Simulation summary

With r²SCAN, we obtain for orthorhombic NbMoCo6 (Pmm2) a V/N of 12.1 A^3/atom.